Computed values

Within r²SCAN with HSE06 band edges, the amorphous Al2O3/Fe3Bi interface (remark: a learned potential made the glass; doubtful) is found to have a hole barrier of 3.95 eV. Within r²SCAN with hybrid band edges, amorphous Si0.7Sc0.3O1.59N0.18/GaN (remark: a learned potential made the glass) is found to have a hole barrier of 1.15 eV. Within r²SCAN with HSE06 band edges, crystalline Ta3MoC4 on amorphous HfO2 (remark: a learned potential made the glass; doubtful) is found to have a hole barrier of 3.853 eV. the amorphous ZrO2/largely disordered Al interface, with 7 interfacial O atoms per nm² was studied in r²SCAN with HSE06 band edges (remark: a learned potential made the glass; doubtful), where its hole barrier equals 4.403 eV. Within r²SCAN with HSE06 band edges, the amorphous Al2O3/crystalline AgHf interface (remark: a learned potential made the glass; doubtful) is found to have a hole barrier of 4.775 eV. amorphous Y0.8Ti0.2O1.6/4H-SiC was studied in r²SCAN with hybrid band edges (remark: a learned potential made the glass), where its hole barrier equals 2.186 eV. the amorphous Al2O3/largely disordered Be3Pt interface was studied in r²SCAN with HSE06 band edges (remark: a learned potential made the glass; doubtful), where its hole barrier equals 4.297 eV. amorphous Sc0.7Al0.3O1.29N0.14/GaN was studied in r²SCAN with hybrid band edges (remark: a learned potential made the glass), where its hole barrier equals 0.401 eV.